Computed values

| Crystal | Space group | Case | Theory | Result |
|---|---|---|---|---|
| rhombohedral UBa3TlS6 | R-3c, No. 167 | at 600 kelvin | r2SCAN+rVV10 | intragrain lattice thermal conductivity along a for a grain size of 100 nm 0.54 W/(m·K); κ_L ∥ b (within one 100 nm grain) 0.54 W/(m·K); κ_L ∥ c (within one 100 nm grain) 0.58 W/(m·K) |
| trigonal V2Ga4O9 | P-3c1, No. 165 | - | r2SCAN+U | 1D u_rms(Ga) at 298 K 0.064 Å; 1D u_rms(V) at 298 K 0.061 Å; 1D u_rms(O) at 298 K 0.072 Å |
| monoclinic CuIrY2 | P2_1/m, No. 11 | - | r2SCAN meta-GGA | volume-normalised absorption cross-section of a small spherical particle in water over 400–700 nm 16 μm²/μm³; volume-normalised absorption cross-section of a small spherical particle in water over 700–1350 nm 6.2 μm²/μm³ |
| rhombohedral Ca2TeSe | R-3m, No. 166 | - | r2SCAN+rVV10 | elastic stiffness C11 86.6 GPa; elastic stiffness C12 23.8 GPa; elastic stiffness C13 30.6 GPa; elastic stiffness C33 80.1 GPa; elastic stiffness C44 38.9 GPa; elastic stiffness C14 9.3 GPa |
| Ag5Zn2Ga5 | C2/m | - | r2SCAN meta-GGA | nearest-neighbour bond length d(Ag–Ga) 2.61 Å; first-neighbor distance r(Zn–Zn) 2.63 Å; first-neighbor distance r(Ga–Ga) 2.65 Å; nearest-neighbour bond length d(Ag–Zn) 2.71 Å |
| orthorhombic NiHfSb | Pnma, No. 62 | - | r2SCAN meta-GGA | magnetization M 0.0 μ_B/atom |
| tetragonal MoAgRbS4 | I-4, No. 82 | - | r2SCAN+rVV10 | compression modulus 21 GPa |
| Cs2ScPu3O12 | C2/m | - | r2SCAN+U | E_hull 62 meV per atom; volumetric mass density 6.34 g cm⁻³ |